First-principles data

When orthorhombic V<sub>2</sub>MgO<sub>3</sub> (Immm, no. 71) is calculated with HSE06, the unit cell volume is 116.8 Å³ and the number of atoms in the cell is 12.

When hexagonal Sc<sub>4</sub>As<sub>3</sub>Te (P6<sub>3</sub>/mmc, no. 194) is calculated with r2SCAN, the unit cell volume is 346.4 Å³ and the number of atoms in the cell is 16.

When monoclinic ZrSi<sub>3</sub>S<sub>8</sub> (C2/m, no. 12) is calculated with rVV10, the unit cell volume is 479.2 Å³ and the number of atoms in the cell is 24.

We ran MS-B86bl on tetragonal Zn<sub>2</sub>Ir<sub>4</sub>TiHf (P4/mmm, no. 123) and found that its conventional cell volume is 116.9 Å³ and its number of formula units Z is 1.

When Na2InGaO4 (P2/m) is calculated with r2SCAN, the unit-cell volume is 90.48 Å³, the number of formula units Z is 1 and the volume per atom is 11.31 Å³.

When anatase-type ZrO2 (I41/amd) is calculated with PBEsol, the volume of the conventional unit cell (Z = 4) is 170.3 Å³ and the volume per atom is 14.20 Å³.

We ran r2SCAN on cubic CuPd<sub>6</sub>Sc (Fm-3m, no. 225) and found that its volume of the unit cell is 479.0 Å³, its number of formula units Z is 4 and its volume per atom is 14.97 Å³.

We ran SG4 on rhombohedral Bi<sub>2</sub>BaNa<sub>4</sub> (R-3m, no. 166) and found that its volume of the unit cell (hexagonal axes) is 681.7 Å³ and its number of formula units Z is 3.

We ran r²SCAN+rVV10 on trigonal Pd<sub>3</sub>MoSi<sub>5</sub> (P3m1, no. 156) and found that its unit cell volume is 144.3 Å³ and its number of formula units Z is 1.

When orthorhombic Pd<sub>3</sub>RhAs<sub>2</sub> (Ibam, no. 72) is calculated with r2SCAN, the unit cell volume (Z = 4) is 380.2 Å³.

We ran r2SCAN on ZnInGaO4 (Cm) and found that its unit cell volume is 492.2 Å³, its number of atoms in the cell is 42 and its volume per atom is 11.72 Å³.

When rhombohedral Cd<sub>4</sub>SeTe<sub>3</sub> (R3m, no. 160) is calculated with PET-MAD-S 1.6 (machine-learned potential), the conventional cell volume (hexagonal axes) is 806.1 Å³ and the number of formula units Z is 3.

When Ag3Cd2In (P-3m1) is calculated with r2SCAN, the volume of the unit cell is 114.4 Å³ and the number of formula units Z is 1.

We ran HSE06+D3 on triclinic GeTe<sub>2</sub>Se<sub>2</sub>S<sub>6</sub>O<sub>18</sub>F<sub>6</sub> (P-1, no. 2) and found that its volume of the conventional unit cell is 580.0 Å³ and its number of formula units Z is 1.

When tetragonal MoCs<sub>2</sub>Br<sub>2</sub>F<sub>4</sub> (I4/mmm, no. 139) is calculated with r²SCAN+U+rVV10, the conventional cell volume is 444.4 Å³ and the number of atoms in the cell is 18.

We ran r²SCAN+rVV10 on rhombohedral PbAc<sub>2</sub>At<sub>2</sub> (R-3m, no. 166) and found that its unit cell volume (hexagonal axes, 15 atoms) is 688.2 Å³.